Calculated properties

Zr₅N₆ [C2/m] by r2SCAN, quasi-harmonic to first order, at constant pressure, with the electrons' part, if any -> heat capacity at constant pressure at 300 K (r2SCAN) 220 J/(mol K)
CrCd₃Al₂₈Sb₃₂ [P4̄3m] by r2SCAN+rVV10, quasi-harmonic to first order, at constant pressure, with the electrons' part, if any -> heat capacity at constant pressure at 300 K (r2SCAN) 1485 J/(mol K)
Os₇RhSi₈ [R3] by r2SCAN, quasi-harmonic to first order, at constant pressure, with the electrons' part, if any -> heat capacity at constant pressure at 300 K (r2SCAN) 354 J/(mol K)
Mg2HgCdS4 [I-42m] by r2SCAN+rVV10, quasi-harmonic to first order, at constant pressure, with the electrons' part, if any -> heat capacity at constant pressure at 300 K (r2SCAN) 180.8 J/(mol K)
Pt2Sc2O7 [Fd-3m] by r2SCAN, quasi-harmonic to first order, at constant pressure, with the electrons' part, if any -> heat capacity at constant pressure at 300 K (r2SCAN) 204 J/(mol K)
potassium fluoride (KF) [Fm3̄m] by r2SCAN, quasi-harmonic to first order, at constant pressure, with the electrons' part, if any -> heat capacity at constant pressure at 300 K (r2SCAN) 49.2 J/(mol K); vs measured: heat capacity = 49 J/(mol K) (298 K)
CaYZn10 [Pmmm] by r2SCAN, quasi-harmonic to first order, at constant pressure, with the electrons' part, if any -> heat capacity at constant pressure at 300 K (r2SCAN) 299 J/(mol K)
lutetium pyrosilicate (Lu2Si2O7) [C2/m] by r2SCAN, quasi-harmonic to first order, at constant pressure, with the electrons' part, if any -> heat capacity at constant pressure at 300 K (r2SCAN) 188 J/(mol K)
indium nitride (InN) [F4̄3m] by r2SCAN, quasi-harmonic to first order, at constant pressure, with the electrons' part, if any -> heat capacity at constant pressure at 300 K (r2SCAN) 39.2 J/(mol K); vs measured: InN (P63mc): heat capacity = 41.2 J/(mol K) (298 K)
Mn2VO5 [Pnma] by r2SCAN, quasi-harmonic to first order, at constant pressure, with the electrons' part, if any -> heat capacity at constant pressure at 300 K (r2SCAN) 154.4 J/(mol K)
Ni₁₅PtGe₄ [P4/mmm] by r2SCAN, quasi-harmonic to first order, at constant pressure, with the electrons' part, if any -> heat capacity at constant pressure at 300 K (r2SCAN) 488 J/(mol K)
Sr2ScSbO6 [P21/c] by r2SCAN, quasi-harmonic to first order, at constant pressure, with the electrons' part, if any -> heat capacity at constant pressure at 300 K (r2SCAN) 202 J/(mol K)
NiAs-type MnSe [P63/mmc] by r2SCAN, quasi-harmonic to first order, at constant pressure, with the electrons' part, if any -> heat capacity at constant pressure at 300 K (r2SCAN) 49.2 J/(mol K); vs measured: MnSe (α (B1), Fm-3m): heat capacity = 51.04 J/(mol K) (298 K)
TiNb2C2 [R-3m] by r2SCAN, quasi-harmonic to first order, at constant pressure, with the electrons' part, if any -> heat capacity at constant pressure at 300 K (r2SCAN) 95.0 J/(mol K)
LiC₆ [P6/mmm] by r2SCAN+rVV10, quasi-harmonic to first order, at constant pressure, with the electrons' part, if any -> heat capacity at constant pressure at 300 K (r2SCAN) 78.4 J/(mol K)
Cd₃BeS₄ [I4̄2m] by r2SCAN, quasi-harmonic to first order, at constant pressure, with the electrons' part, if any -> heat capacity at constant pressure at 300 K (r2SCAN) 177.6 J/(mol K)
type-I clathrate Na₄Si₂₃ by r2SCAN, quasi-harmonic to first order, at constant pressure, with the electrons' part, if any -> heat capacity at constant pressure at 300 K (r2SCAN) 583 J/(mol K)
Sc₃AlSi₂ [Cmcm] by r2SCAN, quasi-harmonic to first order, at constant pressure, with the electrons' part, if any -> heat capacity at constant pressure at 300 K (r2SCAN) 136.8 J/(mol K)
EuZnIn [Pnma] by r2SCAN, quasi-harmonic to first order, at constant pressure, with the electrons' part, if any -> heat capacity at constant pressure at 300 K (r2SCAN) 77.1 J/(mol K)
rhombohedral lanthanum oxyfluoride (LaOF) by r2SCAN, quasi-harmonic to first order, at constant pressure, with the electrons' part, if any -> heat capacity at constant pressure at 300 K (r2SCAN) 66.6 J/(mol K)
Sn3GeO8 [Immm] by r2SCAN, quasi-harmonic to first order, at constant pressure, with the electrons' part, if any -> heat capacity at constant pressure at 300 K (r2SCAN) 220 J/(mol K)
magnesium germanium phosphide (MgGeP2) [I4̄2d] by r2SCAN, quasi-harmonic to first order, at constant pressure, with the electrons' part, if any -> heat capacity at constant pressure at 300 K (r2SCAN) 87.2 J/(mol K)
TbMgB₅O₁₀ [P2₁/c] by r2SCAN, quasi-harmonic to first order, at constant pressure, with the electrons' part, if any -> heat capacity at constant pressure at 300 K (r2SCAN) 231 J/(mol K)
LiBa₂AlGe₂ [Ibam] by r2SCAN+rVV10, quasi-harmonic to first order, at constant pressure, with the electrons' part, if any -> heat capacity at constant pressure at 300 K (r2SCAN) 143.4 J/(mol K)